Computed values

Within r2SCAN meta-GGA, Fe2Ni7 (P-62m) (+2.4% biaxial strain in the (10-10) plane) is found to have a unit cell dimension c of 2.505 Å, a D_calc of 8.639 g cm⁻³, an avg. NN distance rNN of 2.391 Å, a shortest bond length from Fe to its first coordination sphere of 2.351 Å, a maximum first-shell bond length around iron of 2.550 Å and a strain component in the direction normal to (10-10) of -1.973 %.
Within r2SCAN meta-GGA, AuInGa₂ (R3m) is found to have a small-sphere absorption in water over the 400–700 nm range of 9.1 μm²/μm³ and a small-sphere absorption in water over the 700–1350 nm range of 2.0 μm²/μm³.
Within r2SCAN meta-GGA, a neutral Al vacancy in Ag2GaAlSe4 (I-4) is found to have a vacancy-induced Δμ_tot of 0.98 μB.
BiMnO3 (P21/c) was studied in r2SCAN+U, where its Bi 6s orbital occupancy per atom equals 1.8, its mean energy of the filled bismuth 6s states measured from the valence band edge equals -9.43 eV, its Bi 6p orbital occupancy per atom equals 1.3, its mean energy of the filled bismuth 6p states measured from the valence band edge equals -4.69 eV, its Mn 3d orbital occupancy per atom equals 4.9 and its mean energy of the filled manganese 3d states measured from the valence band edge equals -4.18 eV.
indium phosphide (110) on xenon difluoride (101) was studied in r2SCAN+rVV10, where its work of separation equals 1.12 J/m², its smallest cross-interface atomic separation equals 2.00 Å and its interface dipole potential step ΔV equals -0.640 eV.
Holes in BaSrLaBiO₆ (P-1) was studied in r2SCAN with spin–orbit coupling, where its thermopower at 600 K for a doping level of 1e+18 cm⁻³ equals 808 μV K⁻¹, its thermopower at 600 K for a doping level of 1e+19 cm⁻³ equals 609 μV K⁻¹, its thermopower at 600 K for a doping level of 1e+20 cm⁻³ equals 412 μV K⁻¹ and its thermopower at 600 K for a doping level of 1e+21 cm⁻³ equals 225 μV K⁻¹.
TeOF₂ (P2₁) was studied in r2SCAN meta-GGA, where its NLO coefficient d_powder equals 1.21 pm/V, its max. d_SHG (all polarizations parallel) equals 2.07 pm/V and its nonlinear optical Miller delta δM equals 0.131 pm/V.
Pd3S (Cmcm) was studied in isotropic Eliashberg theory in r2SCAN, where its isotropic Migdal–Eliashberg critical temperature equals 0.0 K.